Calculated properties

Formula; Symmetry; System; Method; Result
(101̄2) SrMgCoF₆ surface; P3̄1c, no. 163; outermost layer 2 F, subsurface 2 F and MgCo; r²SCAN+U; surface relaxation Δz of the outer F atoms (relative to the slab center, outward positive) -0.04 Å
MoFe2 Laves phase; P63/mmc; (10-10) surface, ending in Mo2Fe over 2 Fe; r²SCAN; "surface relaxation Δz of the outer Mo atoms (relative to the slab center, outward positive) -0.34 Å; surface relaxation Δz of the outer Fe atoms (relative to the slab center, outward positive) 0.12 Å"
(011̄2) Chevrel phase CaMo₆S₈ surface; -; outermost layer half a layer of S, subsurface Mo; r²SCAN; surface relaxation Δz of the outer S atoms (relative to the slab center, outward positive) 0.06 Å
(001) NiV₂Te₂O₁₀ surface; P1̄, no. 2; outermost layer O, subsurface O and V; r²SCAN+U; surface relaxation Δz of the outer O atoms (relative to the slab center, outward positive) 0.18 Å
(101̄0) Ca₂RhAl₃ surface; P6₃/mmc, no. 194; outermost layer Ca₂Al, subsurface 2 Al; r²SCAN; "surface relaxation Δz of the outer Al atoms (relative to the slab center, outward positive) -0.05 Å; surface relaxation Δz of the outer Ca atoms (relative to the slab center, outward positive) 0.05 Å"
(031) RbLi₆(BO₃)₂F surface; Pnma, no. 62; outermost layer 0.5 F (out of Li₂B₂O₂F), subsurface half a layer of Rb, 0.5 Li (out of 2 Li), 1.5 Li (out of 2 Li), half a layer of Rb, O, LiO, O, Li₂B₂O₂F₀.₅ (out of Li₂B₂O₂F) and LiO; r²SCAN; surface relaxation Δz of the outer F atoms (relative to the slab center, outward positive) -0.38 Å
AgAuZn2; Fm-3m; (111) surface, ending in half a plane of Ag over Zn; r²SCAN; surface relaxation Δz of the outer Ag atoms (relative to the slab center, outward positive) -0.25 Å
(010) YPdAl₂ surface; Cmcm, no. 63; outermost layer Y, subsurface 2 Al; r²SCAN; surface relaxation Δz of the outer Y atoms (relative to the slab center, outward positive) -0.13 Å
(001) TaTe₂ surface; C2/m, no. 12; outermost layer 2 Te, subsurface Ta; r²SCAN+rVV10; surface relaxation Δz of the outer Te atoms (relative to the slab center, outward positive) 0.01 Å
(010) NiPt₃B₂ surface; C2/m, no. 12; outermost layer NiPt₃B₂, subsurface NiPt₃B₂; r²SCAN; "surface relaxation Δz of the outer Ni atoms (relative to the slab center, outward positive) -0.03 Å; surface relaxation Δz of the outer B atoms (relative to the slab center, outward positive) -0.12 Å"
TmP5; P21/m; (010) surface, ending in half a plane of TmP over P; r²SCAN; "surface relaxation Δz of the outer Tm atoms (relative to the slab center, outward positive) -0.55 Å; surface relaxation Δz of the outer P atoms (relative to the slab center, outward positive) 0.26 Å"
(112̄0) La₃AuSiS₇ surface; P6₃, no. 173; outermost layer half a layer of Au₂Si₂S₂, subsurface S; r²SCAN; "surface relaxation Δz of the outer Au atoms (relative to the slab center, outward positive) -0.31 Å; surface relaxation Δz of the outer Si atoms (relative to the slab center, outward positive) -0.92 Å; surface relaxation Δz of the outer S atoms (relative to the slab center, outward positive) -0.19 Å"